YAlO3 [Imma] by DFT-r2SCAN => formation energy -3.61 eV per atom [experiment: YAlO3 (perovskite, Pnma): formation enthalpy -1813.4 kJ/mol (298 K)]
Cu2WSe4 [I-42m] by vdW-DF-cx => formation energy -0.25 eV per atom
Ra2ZnWO6 [P63mc] by DFT-r2SCAN => formation energy -2.60 eV per atom
AlGa2N2P [I-4m2] by DFT-r2SCAN => formation energy -0.73 eV per atom